With r2SCAN+rVV10 with HSE06 band edges, we obtain for Zr at the Sc position (Zr<sub>Sc</sub>) in ScOCl in Pmmn an emission width at 300 K (hole capture at charge 0) of 0.60 eV.

Calculations on F on Se's site in CuBSeS in Cc with r2SCAN with HSE06 band edges yield an emission width at 300 K (hole capture at charge 0) of 0.37 eV.

Calculations on S on O's site in TiO2(B) in C2/m (site 4i at 0.13 0 0.5) with r2SCAN with HSE06 band edges (remark: further charges may be stable) yield an emission width at 300 K (hole capture at charge 0) of 0.67 eV.

With r2SCAN+rVV10 with HSE06 band edges, we obtain for C at the Sb position (C<sub>Sb</sub>) in SrCaMgSbAs in Cmc2<sub>1</sub> (remark: further charges may be stable) an emission width at 300 K (electron capture at charge 0) of 0.34 eV.

Calculations on a W interstitial (W<sub>i</sub>) in zincblende ZnTe with DD-RSH-CAM yield an emission width at 300 K (electron capture at charge +2) of 0.23 eV.

With r2SCAN with HSE06 band edges, we obtain for C at the O position (C<sub>O</sub>) in Bi<sub>2</sub>Pt<sub>2</sub>O<sub>7</sub> pyrochlore (site 48f at 0.42 0.12 0.12) (remark: further charges may be stable) an emission width at 300 K (hole capture at charge -1) of 0.29 eV.

With r2SCAN with HSE06 band edges, we obtain for a vacancy on the O sublattice (V<sub>O</sub>) in Sr<sub>2</sub>Zr<sub>7</sub>O<sub>16</sub> in R-3 (site 6c at 0 0 0.43) (remark: further charges may be stable) an emission width at 300 K (hole capture at charge 0) of 0.61 eV.

With r2SCAN with HSE06 band edges, we obtain for a vacancy on the Ta sublattice (V<sub>Ta</sub>) in wolframite-type GaTaO<sub>4</sub> in P2/c (remark: further charges may be stable) an emission width at 300 K (electron capture at charge -4) of 0.76 eV.